| Crystal | Space group | Functional | Remark | Total magnetic moment [μB/formula unit] |
|---|---|---|---|---|
| Fe(SO4)F | C2/c | r2SCAN | - | 0.00 |
| HfCr3Pt12 | P4/mmm | r2SCAN | - | 9.07 |
| PdBi2 | Pa-3 | r2SCAN+rVV10 | - | 0.00 |
| BaSr2O3 | Immm, orthorhombic | r2SCAN | - | 0.00 |
| Sr2SbO2(PO4) | Cmc21, orthorhombic | r2SCAN | - | 0.00 |
| La2VAlO6 | P4/mmm, tetragonal | PBE | another spin order may be lower | 1.93 |
| Sc5Ir19P12 | P-62m, hexagonal | r2SCAN | - | 0.00 |
| Ni2Co7 | Immm, orthorhombic | r2SCAN | another spin order may be lower | 14.27 |
| Cs2SnI3Cl3 | R3m, rhombohedral | r2SCAN | - | 0.00 |
| Hf3CS2 | P63/mmc | r2SCAN | - | 0.00 |
| Sr4Ta2O9 | P-3c1, trigonal | HSE06 | - | 0.00 |
| K3OI | Pm-3m, cubic | r2SCAN+rVV10 | - | 0.00 |